First-principles data

Within r²SCAN+rVV10, KCu₂TaSe₄ [Ama2, #40] is found to have a compression modulus of 27 GPa.
Within r2SCAN meta-GGA, PtGa₅(100) [I4/mcm, #140] is found to have an electron work function of 4.48 eV.
the P2₁/m HfS₃(001)/P4/nmm LaCuOSe(100) heterojunction was studied in r²SCAN+rVV10 with HSE06 band edges, where its band offset VBM(film) − VBM(substrate) equals -1.00 eV and its band offset CBM(film) − CBM(substrate) equals -1.68 eV.
the RuAl(110)/Mo-ended Mo₃Si(001) interface was studied in r²SCAN+rVV10, where its work of separation W_sep equals 3.94 J/m², its work of adhesion Wad (at most 2γ_metal) equals 3.94 J/m², its Young contact angle θY equals 63 deg and its interfacial distance equals 1.71 angstrom.